Q: What does DFT-r2SCAN give for Sn5V6O24 (space group R3, no. 146)?
A: The self-trapping energy EST for electrons is 0.67 eV, the electron polaron level below the CBM is 1.63 eV and the V-centered electron polaron level depth is 1.63 eV.

Q: What does DFT-r2SCAN give for potassium metazirconate (K2ZrO3) (space group C2/m, no. 12)?
A: The self-trapping energy EST for electrons is 0.60 eV, the electron polaron level below the CBM is 1.73 eV and the Zr-centered electron polaron level depth is 1.73 eV.

Task: estimate the DFT-r2SCAN result for tantalum(V) oxide (Ta2O5) (space group P6_3/mmc, no. 194).
Answer: self-trapping energy EST for electrons 0.11 eV, electron polaron level below the CBM 0.77 eV and electron self-trapping energy at a metal or metalloid site 0.11 eV